Crystal, Symmetry, Case, Method, Remark, Result
ZrVAl2 intermetallic, No. 139, on the lattice of TiVAl2, r²SCAN, -, "lowest optical phonon frequency at Γ (imaginary shown as negative) 123.5 cm⁻¹; ρ_ab (phonon-limited, 300 K) 15.47 micro-ohm cm; phonon-limited resistivity along the c axis at room temperature 19.15 micro-ohm cm; electron-phonon coupling parameter 0.383; electronic mean free path at room temperature 8.181 nm"
YP5O14, C2/c, -, r²SCAN, -, density of states effective mass for electrons 0.56 m0; effective density of states in the conduction band at room temperature 1e+19 per cm³; CB1–CB2 separation 0.55 eV; hole mass 8.3 m0; effective hole mass for density of states calculations 5.6 m0; valence band effective density of states N_v at room temperature 3.3e+20 per cm³
YAsO3, No. 160, -, LDA, -, lowest optical phonon frequency at Γ (imaginary shown as negative) 129.7 cm⁻¹; direction-averaged optical dielectric constant 3.545; directionally averaged long-wavelength refractive index 1.883; refractive index difference n_e − n_o -0.088
MoTe2 monolayer covered by cubic SrF2(111), -, -, r2SCAN+rVV10, this method missed its lab check, out-of-plane electronic dielectric constant of the film 2.18